Calculated properties

- Pnma GeSe(100) on R-3m CdCN2(11-20): r2SCAN+rVV10 with HSE06 band edges valence band offset E_v(film) − E_v(substrate) 0.434 eV, conduction band offset E_c(film) − E_c(substrate) -1.83 eV
- orthorhombic Al₂Nb (#63): DFT (r2SCAN) EFG tensor eigenvalue V_zz for Nb -8.26 ×10²¹ V/m², EFG asymmetry parameter η at the Nb site 0.73, absolute value of the nuclear quadrupole coupling constant of niobium 63.9 MHz, max. NQR freq. (Nb) 10.2 MHz
- orthorhombic PtRhMg₄La₂ (#38): DFT (r2SCAN) EFG tensor eigenvalue V_zz for Rh 12.7 ×10²¹ V/m², EFG asymmetry parameter η at the Rh site 0.71
- monoclinic V₄Cu₃YO₁₂ (#12): hybrid DFT (HSE06) largest unsigned sphere-projected magnetic moment among vanadium sites 1.33 Bohr magnetons, largest unsigned sphere-projected magnetic moment among copper sites 0.70 Bohr magnetons
- tetragonal TaAuSe (#129): r2SCAN+rVV10 E_f -0.36 eV atom⁻¹
- green phase CuSm₂BaO₅: DFT (r2SCAN) stiffness coefficient c44 55.1 GPa, stiffness coefficient c55 76.5 GPa, stiffness coefficient c66 51.9 GPa
- monoclinic ScO₂ (#12): BLYP frequency of the lowest Γ-point optical mode (negative values denote imaginary frequencies) 184.8 1/cm
- hexagonal PdMg₆Sb₂ (#189): DFT (r2SCAN) N(E_F) including spin-orbit coupling 0.43 per eV per atom